{"compound": "monoclinic K₂Tl(CO₃)₂", "space_group": "#12", "method": "DFT (r2SCAN)", "mean Bader basin volume (K) [Å³]": 18.7, "mean Bader basin volume (Tl) [Å³]": 22.3, "mean Bader basin volume (C) [Å³]": 3.4, "mean Bader basin volume (O) [Å³]": 15.7}
{"compound": "Hf2TiNiPd3As4", "space_group": "Pm", "method": "DFT (r2SCAN)", "mean Bader basin volume (Hf) [Å³]": 13.6, "mean Bader basin volume (Ti) [Å³]": 10.6, "mean Bader basin volume (Ni) [Å³]": 12.9, "mean Bader basin volume (Pd) [Å³]": 18.1, "mean Bader basin volume (As) [Å³]": 20.7}
{"compound": "monoclinic Co₂NbSe₃", "space_group": "#11", "method": "r²SCAN+rVV10", "mean Bader basin volume (Co) [Å³]": 12.0, "mean Bader basin volume (Nb) [Å³]": 13.4, "mean Bader basin volume (Se) [Å³]": 27.0}
{"compound": "triclinic Rb₂PbSeS₂", "space_group": "#2", "method": "r²SCAN+rVV10", "mean Bader basin volume (Rb) [Å³]": 29.4, "mean Bader basin volume (Pb) [Å³]": 24.3, "mean Bader basin volume (Se) [Å³]": 45.3, "mean Bader basin volume (S) [Å³]": 38.0}